1. FrTlBr2 (R-3m, rhombohedral): HSE06 calculated least direct gap 4.14 eV, calculated band gap with spin-orbit coupling 3.66 eV, calculated least direct gap with spin-orbit coupling 3.91 eV